First-principles data

## graphite (C) (P6_3/mmc), Co at a substitutional site (site 1 of 2), doped with 6.25% cobalt
DFT (LDA) results
theoretical occupied-unoccupied gap: 0.000 eV